Calculated properties

| Formula | Space group | Functional | Remark | Total magnetic moment per formula unit [μB] |
|---|---|---|---|---|
| Mg6Cr2S9 | P-31m | r2SCAN meta-GGA | the magnetic order is undecided | 6.00 |
| Hf2TaFe4Ge4 | Immm | r2SCAN meta-GGA | another spin order may be lower | 7.59 |
| NiAuCu2 | R3m | HISS | doubtful; another spin order may be lower | 1.02 |
| Y7Rh3 | P6_3mc | r2SCAN meta-GGA | - | 0.31 |
| NbCoPdSi2 | I-4m2 | r2SCAN meta-GGA | another spin order may be lower | 1.22 |
| Y5Pb3 | P6_3/mcm | PBE0 | - | 0.00 |
| (CO2)5(BCl3) | P1 | r²SCAN+rVV10 | - | 0.00 |
| C26H24MnN6O2S2 | P-1 | r²SCAN+rVV10 | - | 0.00 |
| Tl2InGaTe4 | P4_2/mcm | r²SCAN+rVV10 | - | 0.00 |
| NaLuF4 (sodium lutetium fluoride) | P2_1/m | r2SCAN meta-GGA | - | 0.00 |
| Li3In2AlSn3 | P3m1 | r2SCAN meta-GGA | - | 0.00 |
| Li4IrO4 | I4/m | r2SCAN meta-GGA | not the ground state; doubtful: two programs disagree under PBEsol | 3.00 |
| MnPt4Pd3 | I4/mmm | revTPSS | - | 4.90 |
| Li2LaGaSe4 | I-42m | DFT (PBE) | - | 0.00 |
| CoRhO3 | Cmcm | r2SCAN meta-GGA | - | 0.00 |
| Hg2Ge2B4O11 | C2 | DFT (PBE) | - | 0.00 |
| Sm4MgGa6Al6 | Im-3m | r2SCAN meta-GGA | 4f moments left out | 0.00 |
| CdIn4As4Te | P-3m1 | r²SCAN+rVV10 | - | 0.00 |
| MgZr5N6 | P-3m1 | r²SCAN+rVV10 | - | 0.00 |
| CaNi8Zn11Ge4 | Imm2 | r²SCAN+rVV10 | - | 0.00 |
| TbIrSi2 | Immm | DFT (PBE) | another spin order may be lower | 5.98 |
| Ba2GaGe3 | P-6m2 | r2SCAN meta-GGA | - | 0.00 |
| MnSn2 (manganese distannide) | Fddd | DFT (PBE) | not the ground state | 2.24 |
| VMo2S5Se | P3m1 | rVV10 | another spin order may be lower | 0.83 |